crystal  symmetry  case  method  result
Al<sub>8</sub>SiO<sub>14</sub>  Pmc2<sub>1</sub>, No. 26  V<sub>O</sub><sup>×</sup>, site 2a at 0 0.34 0.96, O-rich  DFT-r2SCAN  unrelaxed formation energy 6.51 eV; change of net moment 0.0 μB
Sc<sub>2</sub>SiSe  Cmcm, No. 63  V<sub>Sc</sub><sup>×</sup>, site 4c at 0 0.33 0.25, Sc-rich  DFT-r2SCAN  unrelaxed formation energy 1.90 eV; change of net moment 0.0 μB
Sc<sub>2</sub>(CN<sub>2</sub>)<sub>3</sub>  R-3c, No. 167  V<sub>C</sub><sup>×</sup>, C-rich  DFT-r2SCAN  unrelaxed formation energy 8.27 eV; change of net moment 2 μB
Dy<sub>2</sub>O<sub>2</sub>S  P-3m1, No. 164  V<sub>S</sub><sup>×</sup>, S-rich  DFT-r2SCAN  unrelaxed formation energy 5.17 eV; change of net moment without 4f moments 0.0 μB